Calculated properties

We ran r²SCAN+rVV10 on Zn(H2PO4)2·2H2O (P21/c) and found that its occupation n_3d per Zn atom is 10, its DOS-weighted average of E − E_VBM over occupied Zn 3d states is -3.37 eV, its occupation n_1s per H atom is 0.4, its DOS-weighted average of E − E_VBM over occupied H 1s states is -7.17 eV, its occupation n_3p per P atom is 1.1 and its DOS-weighted average of E − E_VBM over occupied P 3p states is -5.37 eV.
We ran PBEsol+DMFT at 600 K with a fixed double counting on Ru2Mn (Cmcm) (double counting: fixed, bands: pbesol, kelvin: 600) and found that its DMFT magnetic-ion character of the band-edge states (lesser of the two edge values, 0 if there is no gap or a broad band defines it) is 0.00 %.
When AuRb3Po (P63/m) is calculated with r²SCAN+rVV10, the heat of formation is -0.73 eV per atom.
When GaLi2LuS4 (I-4) is calculated with r²SCAN+D4 (remark: without LO-TO splitting), the maximum zone-center phonon frequency (no LO-TO splitting) is 370 cm⁻¹.
When MgHg3Se2Te2 (Cmm2) is calculated with TASK, the harmonic mean of the directional hole effective masses is 0.216 m_e.
We ran r2SCAN on Ir4CrV3 (Cmmm) and found that its imaginary part of the dielectric constant due to interband transitions at 0.5 eV is 64, its imaginary part of the dielectric constant due to interband transitions at 0.75 eV is 57, its imaginary part of the dielectric constant due to interband transitions at 1 eV is 46, its imaginary part of the dielectric constant due to interband transitions at 1.25 eV is 45, its imaginary part of the dielectric constant due to interband transitions at 1.5 eV is 39 and its imaginary part of the dielectric constant due to interband transitions at 2 eV is 36.
When AgRbSe3 (C2/c) is calculated with r²SCAN+rVV10 shifted to the HSE06 gap, the theoretical blueshift of the absorption onset from the bandgap is 0.57 eV, the photon energy at which the direct absorption coefficient reaches 10 μm⁻¹ is 1.84 eV, the α at 589 nm (direct transitions only) is 11 per μm and the ideal PCE at 0.5 μm absorber thickness (direct transitions only) is 17.1 %.
When GaGe2Bi (I-42d) is calculated with PET-OMat-S (machine-learned potential), the B0 is 41 GPa.
We ran BEEF-vdW on CdZnRu4Y6 (P4/mmm) (P = 3 GPa) and found that its density of states N(E) averaged over approximately EF ± 0.4 eV is 0.626 states/eV per atom.
We ran r2SCAN on RuHf2Sb2 (P-4m2) and found that its mean atomic volume is 22.8 Å³ per atom.
When Fd-3m Ca2Ta2O7(110) on Pm-3m CsAu(110) is calculated with r²SCAN+rVV10, the separation work is 0.71 J/m², the smallest cross-interface atomic separation is 2.60 Å and the interface dipole barrier is 1.11 eV.
When MgTi2P3O12 (R-3c) is calculated with r²SCAN+U, the electron band mass is 15.00 m_e.